r2SCAN+U run on uranyl chloride (UO2Cl2) (space group I4_122) finished: net moment = 0.00 μB/formula unit
r2SCAN+rVV10 run on NbO2Cl (space group Cmcm) finished: total moment μ_tot = 0.00 μB per formula unit